When Nb4N3 (P-3m1) is calculated with GGA-PBEsol, the magnetic moment per atom is 0.00 μB per atom.
When CaPb5Sn2 (I4/mmm) is calculated with GGA-PBE, the calculated bandgap energy is 0.00 eV.